crystal & space group & functional & result \\
\hline
Cs2CrO4 & Pnma & vdW-DF2 & cell volume V 633.1 Å³; number of atoms in the cell 28 \\
B2 AuZn & Pm-3m & PBE & cell volume V 32.22 Å³; number of formula units Z 1 \\
PbTiO2Se & P4/mmm & r2SCAN & cell volume V 82.48 Å³; number of formula units Z 1 \\
Au2CuIn & Pmmm & PBE & cell volume V (Z = 1) 69.96 Å³ \\
Ga$_{2}$O$_{3}$ & C2 & r2SCAN & cell volume V 108.5 Å³; number of atoms in the cell 10 \\
GeCSi$_{6}$ & Cm & PET-OMat-S (machine-learned potential) & cell volume V 286.2 Å³; number of formula units Z 2 \\
Sc$_{2}$AsPO$_{6}$ & R3m & r2SCAN & cell volume V (hexagonal axes, Z = 3) 433.6 Å³ \\
CaAl$_{2}$Bi$_{2}$ & R$\bar{3}$m & PBEsol & cell volume V (hexagonal axes) 448.2 Å³; number of formula units Z 3 \\